Compound, Space group, Functional, Result
InUCl6, R-3, r2SCAN+U shifted to the HSE06 gap, refractive index extrapolated to infinite wavelength 1.98; optical dielectric constant 3.93; index of refraction at 589 nm 2.23; long-wavelength refractive-index anisotropy 0.028; 589 nm birefringence 0.083; optical absorption edge at 1 μm⁻¹ (direct transitions only) 2.42 eV
tetragonal CaLa2ZnN (calcium lanthanum zinc nitride), P4/mmm, r2SCAN+rVV10, R(450 nm) 46 %; R(550 nm) 46 %; R(633 nm) 45 %; R(650 nm) 45 %
cubic BaZrO3(100) grown on cubic PbSe(100), -, r2SCAN+rVV10, work of separation 1.14 J/m2; minimum distance across the interface d_min 2.79 angstrom; interface dipole barrier -0.45 eV
Co3RuAl4, Im-3m, r2SCAN, B_0 205 GPa
c-BN(110) grown on tetragonal CuGaS2(110), -, r2SCAN+rVV10, work of separation 0.984 J/m2; minimum distance across the interface d_min 1.98 angstrom; interface dipole barrier 0.323 eV
Sr2Ag3AuIn4, P-4m2, r2SCAN, Im ε_inter at ħω = 0.5 eV 104; Im ε_inter at ħω = 0.75 eV 39; Im ε_inter at ħω = 1 eV 26; Im ε_inter at ħω = 1.25 eV 23; Im ε_inter at ħω = 1.5 eV 25; Im ε_inter at ħω = 2 eV 11
tetragonal TaPt14Cu intermetallic, P4/mmm, HSE06, electronic DOS in a window of about ±0.4 eV centered on the Fermi energy 0.739 states/eV per atom; G_Hill 73.37 GPa; Young's modulus (Voigt–Reuss–Hill average) 201.6 GPa; C11 429.3 GPa; C12 160.1 GPa; C13 215.0 GPa
Mg3ZnAl12, P4/mmm, r2SCAN, DOS at the Fermi level 0.36 per eV per atom